r²SCAN predicts that Ca7H12Cl2 (P-6) has an energy above hull of 0.0 meV/atom, a cohesive energy of 3.14 eV/atom and a density of 2.20 g/cm³.
r²SCAN predicts that GaCuPdZr (#216) has a wavelength (dip in reflectance) of 410 nm and a reflectance (dip in reflectance) of 38 %.
r²SCAN predicts that ordered Sr₀.₂₅Ca₀.₇₅O (#221) (temp. 300 K) has a median free path (heat carriers) of 72 nm, a median speed (heat carriers) of 4.0 km/s and a median lifetime (heat carriers) of 13 ps.
HSE06 predicts that AgCO₂ (#14) has a calculated least direct gap of 4.02 eV and a calculated band gap with spin-orbit coupling of 3.94 eV.
r2SCAN+rVV10 predicts that CoNiP₂S₆ (#5) has a mean electron mass of 17.00 m_e.
r2SCAN+rVV10 gives EuCl3 (P21/m) an elastic constant (C46) of 0.5 GPa.
r2SCAN+rVV10 predicts that non-crystalline Al₀.₈₂Hf₀.₁₈O₀.₆₇N₀.₆₂ (remark: a learned potential made the glass) has a harmonic heat capacity (500 K) of 0.650 J/(g K) and a harmonic heat capacity (600 K) of 0.684 J/(g K).
r²SCAN predicts that Ti₃Zn₂O₈ (#212) (temp. 600 K) has a median free path (heat carriers) of 54 nm, a median speed (heat carriers) of 3.6 km/s and a median lifetime (heat carriers) of 14 ps.
r2SCAN+rVV10 gives BiCoLa₄Sb (#63) a permittivity at 633 nm (ε1) of 6.5 and a permittivity at 633 nm (ε2) of 13.
r2SCAN+rVV10 predicts that Y₅Se₆ (#12) has a bulk modulus of 68 GPa.
PBE0 gives Ge on Ga's site next to Hf on Ga's site in beta-Ga2O3 (C2/m) (remark: at or just beyond a band edge in HSE06) a transition level above valence band (+2/0) of 4.60 eV and a transition level below conduction band (+2/0) of 0.30 eV.
HSE06 predicts that Cd on Ga's site next to a vacancy of P in zinc-blende GaP (F-43m) (remark: v_P can rearrange into a lower defect) has a binding energy (positive if they attract) (Cd_Ga(-1) + v_P(+3) → Cd_Ga–v_P(+2)) of 1.57 eV, a binding energy (positive if they attract) (Cd_Ga(-1) + v_P(+1) → Cd_Ga–v_P(0)) of 1.32 eV, a binding energy (positive if they attract) (Cd_Ga(-1) + v_P(0) → Cd_Ga–v_P(-1)) of 1.07 eV and a binding energy (positive if they attract) (Cd_Ga(-1) + v_P(-1) → Cd_Ga–v_P(-2)) of 0.42 eV.